First-principles data

DFT-r2SCAN run on HfMoNi6 (space group P-6m2), (0001) surface (remark: on the MoNi3 side of (0001), next to Mo) finished: dissociation barrier of adsorbed H2 (r2SCAN) = 0.10 eV, r2SCAN transition-state energy for H2 dissociation = -0.32 eV